[HISS] Pd₂GdSi₂ in Fmmm, #69: volume of the conventional unit cell (Z = 4) = 341.3 Å³
[r2SCAN+rVV10] GaGe₃Sb in Imma, #74: unit cell volume = 501.4 Å³, number of formula units Z = 4
[vdW-DF3-opt1] Pb₃CdSe₂STe in Cm, #8: cell volume = 478.7 Å³, number of formula units Z = 2
[PET-OMat-S (machine-learned potential)] CoCdO₃ in P4/mmm, #123: unit-cell volume = 54.71 Å³, number of atoms in the cell = 5, volume per atom = 10.94 Å³
[MACE-MPA-0 (machine-learned potential)] Zn2GeSiSb3As in P1: volume of the conventional unit cell (8 atoms) = 218.1 Å³
[r2SCAN+rVV10] CuMgAs in P6₃mc, #186: volume of the unit cell (6 atoms) = 96.93 Å³
[r2SCAN] NiTiZr₂ in P4mm, #99: cell volume (Z = 1) = 72.33 Å³
[r2SCAN] LaSr₂F₇ in R3m, #160: cell volume (hexagonal axes) = 909.6 Å³, number of atoms in the cell = 60, volume per atom = 15.16 Å³
[PBE] ordered InAs₀.₅Sb₀.₅ in P4/mmm, #123: unit cell volume (4 atoms) = 107.4 Å³
[PBEsol] GaAl3As4 in R3m: unit cell volume (hexagonal axes) = 549.1 Å³, number of formula units Z = 3, volume per atom = 22.88 Å³
[MACE-MPA-0 (machine-learned potential)] RbLiZnO2 in C2/m: volume of the conventional unit cell (20 atoms) = 289.0 Å³, volume per atom = 14.45 Å³
[PET-OMat-S (machine-learned potential)] cubic magnesium germanide: unit cell volume (Z = 4) = 263.5 Å³, volume per atom = 21.96 Å³
[r2SCAN] K₂TeSOF₄ in Cm, #8: conventional cell volume = 364.4 Å³, number of atoms in the cell = 18
[r2SCAN] Sn₂RuY in Cmcm, #63: unit-cell volume = 346.1 Å³, number of atoms in the cell = 16
[r2SCAN] NbVWSi6 in Fmm2: unit cell volume (36 atoms) = 488.5 Å³
[r2SCAN] In₈MnLa₂ in P4/mmm, #123: volume of the unit cell = 285.6 Å³, number of atoms in the cell = 11